Computed values

According to r²SCAN+rVV10, the hafnium titanium sulfide HfTiS₄ in No. 12 has a stiffness matrix element C44 of 53.8 GPa, a stiffness matrix element C55 of 34.9 GPa, a stiffness matrix element C66 of 19.9 GPa, a stiffness matrix element C15 of -10.2 GPa, a stiffness matrix element C25 of -6.7 GPa and a stiffness matrix element C35 of -39.5 GPa.